{"compound": "ZrIr2Pd2", "space_group": "Cmmm", "method": "the RPA on the rivals' mixture (on r2SCAN's orbitals)", "energy above the rivals' mixture by the RPA [meV per atom]": 24}
{"compound": "RbMgSbO4·6H2O", "space_group": "Pmn2_1", "method": "the RPA on the rivals' mixture (on r2SCAN's orbitals)", "energy above the rivals' mixture by the RPA [meV per atom]": 44}